DFT results

crystal & symmetry & theory & absolute value of the nuclear quadrupole coupling constant of bromine [MHz] & position of the highest-frequency peak in the bromine NQR spectrum [MHz] \\
\hline
NaHgNpBr6 & P312 & r2SCAN+U & 171 & 89.1 \\